First-principles data

With DFT-r2SCAN, we obtain for ZrTa5C5 (C2/m) a shear modulus of elasticity of 179 GPa, an E of 445 GPa, a ν of 0.24, a density of 13 g/cm^3, a bulk modulus (K) of 286 GPa and a universal elastic anisotropy index of 0.21.

Calculations on Zr3GaC2 (P63/mmc) with DFT-r2SCAN yield a shear modulus of elasticity of 112 GPa, an E of 271 GPa, a ν of 0.21, a density of 6.46 g/cm^3, a bulk modulus (K) of 154 GPa and a universal elastic anisotropy index of 0.07.

Calculations on YSc5Ga3 (P63/mcm) with DFT-r2SCAN yield a shear modulus of elasticity of 43.8 GPa, an E of 109 GPa, a ν of 0.25, a density of 4.54 g/cm^3, a bulk modulus (K) of 71.6 GPa and a universal elastic anisotropy index of 0.43.

With r2SCAN+U, we obtain for VSb4O12 (P1) a shear modulus of elasticity of 78 GPa and an E of 194 GPa.